{"formula": "monoclinic Ir2VO7", "sg": "No. 14", "xc": "r2SCAN+rVV10", "volume of the unit cell [Å³]": 899.2, "number of formula units Z": 8}
{"formula": "ZnAl2SiN4", "sg": "I-42m", "xc": "r2SCAN meta-GGA", "volume of the unit cell [Å³]": 165.6, "number of atoms in the cell": 16}